HSEsol run on NaGeCl3 [P63] finished: net moment per formula unit = 0.00 μB
HSEsol run on Hf2TiVO8 [Imm2] (remark: another spin order may be lower) finished: total spin moment per formula unit = 1.00 μB
r²SCAN run on Yb4Si2O7S3 [I41/amd] finished: magnetic moment = 4.0 μB/formula unit
BLYP run on WCoGe [P-62m] (remark: another spin order may be lower) finished: magnetic moment = 0.84 μB per formula unit
vdW-DF-cx run on B2 TiFe finished: magnetic moment = 0.00 μB per formula unit
r²SCAN run on CrRh6Ir [P4/mmm] finished: magnetic moment = 0.00 μB/formula unit
GGA-PBE run on Zn2CoO4 [Imma] finished: magnetic moment per formula unit = 0.00 μB
r2SCAN+rVV10 run on Tl2TiO3 [Pnma] finished: total spin moment = 0.00 μB/formula unit
r²SCAN run on Cr3C2 (chrome carbide) [R-3c] finished: magnetic moment per formula unit = 0.00 μB
r2SCAN+U run on Rb2KCeF6 [P21/c] finished: net moment = 1.0 μB/formula unit
GGA-PBE run on CuNiS4 [P21/c] finished: total spin moment = 0.00 μB per formula unit
r²SCAN run on ZnP4 (zinc tetraphosphide) [P41212] finished: magnetic moment per formula unit = 0.00 μB
DFT-LDA run on WV3C2N2 [P-6m2] finished: magnetic moment = 0.00 μB per formula unit
revPBE run on Fe4N [Pm-3m] finished: total spin moment = 8.67 μB/formula unit
r²SCAN run on MgPd8Pt71 [P4/m] finished: total spin moment = 16.34 μB per formula unit
N12 run on La2Co2O5 [C2/c] (remark: another spin order may be lower) finished: total magnetic moment = 3.36 μB per formula unit
r2SCAN+U run on BaCuFeF7 [C2] finished: net magnetic moment = 0.00 μB per formula unit
PBE+U run on Rb3MnO3 [P21/c] finished: total spin moment = 0.00 μB per formula unit
r2SCAN+U run on MnP4O11 [P21/c] (remark: the magnetic order is undecided) finished: magnetic moment per formula unit = 0.00 μB
r²SCAN run on VFe3B4 [Pmmn] finished: net magnetic moment = 0.00 μB/formula unit
r²SCAN run on Ca3RhSn3 [C2/m] finished: magnetic moment per formula unit = 0.00 μB
r²SCAN run on KLaTiO4 [P21/m] finished: net moment = 0.00 μB/formula unit
HSE06+D3 run on KMg2BiSe [Pnma] finished: magnetic moment = 0.00 μB per formula unit
GGA-PBEsol run on PdRuF6 [R-3] (remark: doubtful) finished: magnetic moment = 0.00 μB per formula unit